At the r2SCAN+rVV10 level, KPtIn3 (space group P4/nmm) shows a net moment m per formula unit of 0.00 Bohr magnetons.